Within r²SCAN with HSE06 band edges, a N substitutional on S (NS) in BaCu₂GeS₄ [P3₁21, No. 152] (site 6c at 0.09 0.76 0.5, in the growth that favours it most) is found to have a formation energy with Fermi level in mid gap of 2.44 eV.
PSe₅Y₅ [C2/m, No. 12] was studied in r²SCAN+rVV10, where its interband ε2 (3 eV) equals 2.0 and its interband ε2 (5 eV) equals 7.7.